DFT results

Within HSE, a Si-for-B substitution in Bi3(TeO6)(BO3) (space group P63, hexagonal) is found to have an E(1+/1-) - E_VBM of 2.87 eV and an E_CBM - E(1+/1-) of 1.16 eV.